Simulation summary

Compound  Symmetry  System  Method  Intraband plasma energy ħω_p [eV]
Mg4Pt2GaGe  No. 123  -  r²SCAN, from the optical spectrum  7.18
Ti6Ga2C  P-3m1  -  r²SCAN, from the optical spectrum  1.86
CaY2S3  No. 12  -  r²SCAN, from the optical spectrum  4.63
Na2LuS2  P-3m1  -  r²SCAN, from the optical spectrum  2.47
D023-ZrGa3  I4/mmm  wavelength: 1550, thickness: 10  r²SCAN, from the optical spectrum  5.06
K6ScHf2Te6Cl3  No. 162  wavelength: 555, thickness: 200  r²SCAN+rVV10, from the optical spectrum  2.15
Ca2Y6SbSe7  No. 166  -  r²SCAN, from the optical spectrum  2.97
Tm3S4  No. 139  -  r²SCAN+rVV10, from the optical spectrum  3.97
RbNi4As3  P4/mmm  -  r²SCAN+rVV10, from the optical spectrum  4.04
TiTe5  No. 63  -  r²SCAN, from the optical spectrum  2.39
FeGa2Al6  No. 189  -  r²SCAN+rVV10, from the optical spectrum  5.02
Nb6GaC4  No. 63  -  r²SCAN, from the optical spectrum  3.03
Na2PtAl3O6  R-3m  -  r²SCAN, from the optical spectrum  2.85
Rh2HfSi  No. 225  -  r²SCAN, from the optical spectrum  4.10
ordered Au2Ga0.4Al6.6N7  No. 156  -  r²SCAN, from the optical spectrum  2.70
Zr4GeSb7  No. 6  -  r²SCAN, from the optical spectrum  2.52
SrMg2Zn4  No. 71  -  r²SCAN, from the optical spectrum  5.59
Ba4Sn2Bi5  No. 10  -  r²SCAN+rVV10, from the optical spectrum  3.52